Task: estimate the r²SCAN+rVV10 with HSE06 band edges result for substitutional N on the Se site in La3CuSiSe7 in P63, #173 (site 6c at 0.11 0.58 0.73) (remark: further charges may be stable).
Answer: number of unpaired electrons (q = 0) 1 and number of unpaired electrons (q = -1) 0.00

Task: estimate the r²SCAN with HSE06 band edges result for a Si-site vacancy in Mg2Si2As3P in C2, #5 (remark: further charges may be stable).
Answer: number of unpaired electrons (q = +2) 0.00, number of unpaired electrons (q = +1) 1, number of unpaired electrons (q = 0) 0.00, number of unpaired electrons (q = -2) 0.00 and number of unpaired electrons (q = -3) 1

Q: What does r²SCAN with HSE06 band edges give for Ta on W's site in WO3 in P21/c?
A: The number of unpaired electrons (q = +2) is 1, the number of unpaired electrons (q = +1) is 0.00 and the number of unpaired electrons (q = -1) is 0.00.

Task: estimate the r²SCAN with HSE06 band edges result for substitutional Li on the Zn site in beta-zinc diphosphate in C2/m, #12 (remark: further charges may be stable).
Answer: number of unpaired electrons (q = 0) 1 and number of unpaired electrons (q = -1) 0.00

Task: estimate the r²SCAN with HSE06 band edges result for a Lu-on-Ba antisite defect in Ba3Lu4O9 in R32, #155 (site 3a at 0 0 0) (remark: The perfect crystal gains by a distortion that a defect or a carrier set off in another calculation, so it is probably unstable at 0 K, and these numbers are for the undistorted form; From another starting structure this defect rearranged the whole cell, so a lower form exists, its energies are upper limits, and its levels may be wrong).
Answer: number of unpaired electrons (q = +1) 0.00 and number of unpaired electrons (q = 0) 1

Task: estimate the r²SCAN with HSE06 band edges result for a Ni-on-Mg antisite defect in La2MgNiO6 in R-3, #148.
Answer: number of unpaired electrons (q = +1) 3 and number of unpaired electrons (q = 0) 2

Task: estimate the r²SCAN with HSE06 band edges result for substitutional C on the O site in Li2Mg2P3O9N in P213, #198 (site 12b at -0.01 0.63 0.1).
Answer: number of unpaired electrons (q = +2) 0.00, number of unpaired electrons (q = +1) 1, number of unpaired electrons (q = 0) 2, number of unpaired electrons (q = -1) 1 and number of unpaired electrons (q = -2) 0.00

Task: estimate the r²SCAN+rVV10 with HSE06 band edges result for substitutional Si on the N site in PtN2S2 in C2/m, #12.
Answer: number of unpaired electrons (q = +1) 0.00, number of unpaired electrons (q = 0) 1 and number of unpaired electrons (q = -1) 0.00

Q: What does r²SCAN+rVV10 with HSE06 band edges give for N on O's site in Hg2GeO4 in Fddd?
A: The number of unpaired electrons (q = +1) is 2, the number of unpaired electrons (q = 0) is 1 and the number of unpaired electrons (q = -1) is 0.00.

Q: What does r²SCAN with HSE06 band edges give for an Al self-interstitial in spinel zinc aluminum sulfide?
A: The number of unpaired electrons (q = +3) is 0.00, the number of unpaired electrons (q = +2) is 1, the number of unpaired electrons (q = +1) is 0.00, the number of unpaired electrons (q = 0) is 1 and the number of unpaired electrons (q = -1) is 0.00.

Q: What does r²SCAN with HSE06 band edges give for substitutional Al on the Si site in Zn2GeSiN4 in P21, #4 (remark: further charges may be stable)?
A: The number of unpaired electrons (q = 0) is 1 and the number of unpaired electrons (q = -1) is 0.00.

Q: What does r²SCAN+rVV10 with HSE06 band edges give for Hf on Bi's site in BiF5 in I4/m?
A: The number of unpaired electrons (q = +1) is 0.00, the number of unpaired electrons (q = 0) is 1 and the number of unpaired electrons (q = -1) is 0.00.

Task: estimate the r²SCAN with HSE06 band edges result for an Al-site vacancy in zinc-blende aluminium arsenide.
Answer: number of unpaired electrons (q = +1) 0.00, number of unpaired electrons (q = -1) 2, number of unpaired electrons (q = -2) 1 and number of unpaired electrons (q = -3) 0.00

Q: What does r²SCAN+rVV10 with HSE06 band edges give for a Ga-site vacancy in Cu2InGaTe2Se2 in C2, #5 (remark: further charges may be stable)?
A: The number of unpaired electrons (q = -2) is 1 and the number of unpaired electrons (q = -3) is 0.00.

Task: estimate the r²SCAN with HSE06 band edges result for substitutional F on the O site in terbium orthotantalate (TbTaO4) in C2/c, #15 (site 8f at 0.16 0.29 0.66).
Answer: number of unpaired electrons (q = +1) 0.00, number of unpaired electrons (q = 0) 1 and number of unpaired electrons (q = -1) 0.00

Task: estimate the r²SCAN with HSE06 band edges result for an As-site vacancy in tetragonal diarsenic pentoxide (site 4a at 0.1 0.1 0).
Answer: number of unpaired electrons (q = -5) 0.00

Q: What does r²SCAN with HSE06 band edges give for Zn on Li's site in Li4Ca2MgSi2N6 in C2/m?
A: The number of unpaired electrons (q = +1) is 0.00, the number of unpaired electrons (q = 0) is 1 and the number of unpaired electrons (q = -1) is 0.00.

Task: estimate the r²SCAN with HSE06 band edges result for a Sn-site vacancy in PtSnTe in Pca21, #29.
Answer: number of unpaired electrons (q = 0) 2 and number of unpaired electrons (q = -1) 1

Task: estimate the r²SCAN with HSE06 band edges result for a Be-site vacancy in K2Na4Be2O5 in P42/mnm, #136.
Answer: number of unpaired electrons (q = +2) 0.00, number of unpaired electrons (q = +1) 1, number of unpaired electrons (q = 0) 0.00, number of unpaired electrons (q = -1) 1 and number of unpaired electrons (q = -2) 0.00

Q: What does r²SCAN with HSE06 band edges give for a Si-site vacancy in CuInSiS4 in I-4, #82 (remark: further charges may be stable)?
A: The number of unpaired electrons (q = +2) is 0.00, the number of unpaired electrons (q = +1) is 1, the number of unpaired electrons (q = 0) is 0.00 and the number of unpaired electrons (q = -2) is 0.00.

Task: estimate the r²SCAN with HSE06 band edges result for a Zn-site vacancy in Mg2CdZnO4 in I-42m, #121 (remark: further charges may be stable).
Answer: number of unpaired electrons (q = -1) 1 and number of unpaired electrons (q = -2) 0.00

Task: estimate the r²SCAN+rVV10 with HSE06 band edges result for N on Se's site in KCu2NbSe4 in Ama2 (site 4b at 0.25 0.5 0.5).
Answer: number of unpaired electrons (q = +1) 2, number of unpaired electrons (q = 0) 1 and number of unpaired electrons (q = -1) 0.00

Q: What does r²SCAN with HSE06 band edges give for substitutional Sn on the In site in thortveitite-type indium pyrosilicate (remark: further charges may be stable)?
A: The number of unpaired electrons (q = +1) is 0.00 and the number of unpaired electrons (q = 0) is 1.

Task: estimate the r²SCAN with HSE06 band edges result for substitutional Pb on the Bi site in Bi10O12(SeO4)3 in C2, #5 (site 4c at 0.24 0.5 0.82) (remark: further charges may be stable).
Answer: number of unpaired electrons (q = +2) 1 and number of unpaired electrons (q = -1) 0.00